Calculated properties

Within r2SCAN+rVV10, orthorhombic rubidium gadolinium zinc sulfide RbGdZnS3 (space group Cmcm) is found to have a quadrupole coupling size (Gd) of 241 MHz, a highest NQR line (Gd) of 123 MHz, a field gradient Vzz (Zn) of -4.78 ×10²¹ V/m², a field gradient's asymmetry (Zn) of 0.11, a quadrupole coupling size (Zn) of 14.1 MHz and a highest NQR line (Zn) of 4.22 MHz. orthorhombic tantalum vanadium boride Ta3V3B4 (space group Amm2) was studied in DFT (r2SCAN), where its mean Bader charge (Ta) equals 1.06 e, its mean Bader charge (V) equals 0.81 e and its mean Bader charge (B) equals -1.41 e. Within DFT (LDA), orthorhombic sodium gallium selenide NaGaSe2 (space group Ibam) (keeping the AgGaSe2 lattice) is found to have a calculated smallest direct gap of 1.992 eV. Within DFT (PBEsol), wurtzite MgTe (space group P63mc) is found to have a lowest optical phonon at the zone centre (negative if imaginary) of 36.35 cm⁻¹, a mean lattice thermal conductivity at 300 K of 8.310 W/(m K), a lattice thermal conductivity across the c axis at 300 K of 7.858 W/(m K) and a mean lattice thermal conductivity at 300 K with a single isotope of each element of 8.541 W/(m K). triclinic C14H14O3 (space group P-1) was studied in r2SCAN+rVV10, where its volume equals 8 Å³ per atom. Within r2SCAN+rVV10, monoclinic lanthanum rhodium iridium telluride La6Rh2IrTe3 (space group C2/m) is found to have a plasma frequency of 3.29 eV, a rms Fermi velocity of 4.51 ×10⁵ m/s, a resistivity times mean free path of 21.4 ×10⁻¹⁶ Ω m², a lowest plasma frequency of 3.16 eV, a highest plasma frequency of 3.46 eV and a resistivity times mean free path along best axis of 18.7 ×10⁻¹⁶ Ω m². Within DFT (r2SCAN), a S_{i} center in orthorhombic platinum germanide Pt2Ge3 (space group Pnma) (remark: with the framework broken) is found to have a binding energy of one added S atom of -1.31 eV. The (0001) surface of Y2O2(CN2) (space group P63/mmc) (ending in O over Y, from the bulk band edges) was studied in DFT (r2SCAN), where its surface ionization energy equals 6.2 eV. orthorhombic Ti-Co-Au compound Ti3CoAu (space group Cmcm) was studied in DFT (r2SCAN), where its site moments (Co) equals -1.40 μB and its site moments (Au) equals 0.06 μB. orthorhombic copper arsenide Cu5As (space group Cmmm) was studied in hybrid DFT (HSE06), where its density of states within about 0.2 eV of the Fermi level equals 0.239 states/eV per atom. Within DFT (r2SCAN), orthorhombic Mg-Pd-Al compound MgPdAl (space group Imma) is found to have a nearest neighbours (Pd–Al) of 2.57 Å and a nearest neighbours (Mg–Pd) of 2.91 Å. tetragonal LaBiCu2O2Se2 (space group P4mm) was studied in DFT (r2SCAN), where its electron mass (in the ab plane) equals 0.16 m_e and its electron mass (along c) equals 0.69 m_e. A (101) slab of tetragonal BeSiSb2 (space group I-42d) (terminated by half a plane of Sb over Be, from the bulk band edges) was studied in hybrid DFT (HSE06), where its surface electron affinity equals 3.6 eV. Within DFT (r2SCAN), hexagonal Zr-Nb-Ni compound ZrNbNi6 (space group P-6m2) is found to have an absorption of a small sphere in water (400 to 700 nm) of 9.1 μm²/μm³ and an absorption of a small sphere in water (700 to 1350 nm) of 2.3 μm²/μm³. tetragonal AgSO4 (silver(II) sulfate) (space group I-4) was studied in DFT (r2SCAN), where its net magnetic moment equals 0.0 μB per atom. Within DFT (PBEsol), a Pb_{Mo} center in tetragonal molybdenum digermanide (1 out of 9) is found to have a substitution energy of 4.8 eV.